Calculated properties

1. CuInSeS (Cc), (110) surface, ending in S over In, from the bulk band edges: DFT-HSE06 surface electron affinity 4.87 eV
2. KAuF6 (R-3m), (11-20) surface, ending in 2 F over KAuF2, from the bulk band edges: DFT-HSE06 surface electron affinity 6.46 eV
3. BaAuSbTe3 (P21/m), (11-1) surface, ending in Te over Ba, from the bulk band edges: DFT-HSE06 surface electron affinity 3.39 eV
4. In2(CN2)3 (R-3c, #167), (11-20)-oriented surface, CN4 termination above 2 C, from the bulk band edges: DFT-r2SCAN surface electron affinity 4.60 eV
5. CsGeTaS5 (P-1), (010) surface, 13.2 Å film: DFT-HSE06 surface electron affinity 3.61 eV
6. Ba5Ti2N6 (P-1), (001) surface, ending in Ba over Ba and BaN, from the bulk band edges: DFT-r2SCAN (remark: The ionisation energy lies outside the usual range, so it may be wrong) surface electron affinity -0.54 eV
7. Li6O(PO4)Br (F-43m), (211) surface, ending in Li2O2 over O2P (out of O2PBr) and Li, from the bulk band edges: DFT-r2SCAN surface electron affinity 0.32 eV
8. Ba3GeO5 (I4/mcm, #140), (112)-oriented surface, a half layer of Ba termination above O, from the bulk band edges: DFT-HSE06 surface electron affinity -1.38 eV
9. Bi4MgO8 (bismuth magnesium oxide) (P-1, #2), (010)-oriented surface, a half layer of Bi termination above O, from the bulk band edges: DFT-r2SCAN surface electron affinity 3.84 eV